Simulation summary

With WC, we obtain for InGa3As4 (P-43m) a unit cell volume of 191.7 Å³ and a number of formula units Z of 1.
Calculations on MgCl2 (I-42d) with DFT (PBEsol) (remark: doubtful) yield a unit cell volume of 369.8 Å³, a number of atoms in the cell of 12 and a volume per atom of 30.81 Å³.
With DFT-LDA, we obtain for Sr2ZrPbO6 (P4/mmm) a unit cell volume (10 atoms) of 142.1 Å³.
Calculations on LiRaBiTe3 (Cmcm) with r2SCAN+rVV10 yield a unit cell volume of 812.9 Å³ and a number of atoms in the cell of 24.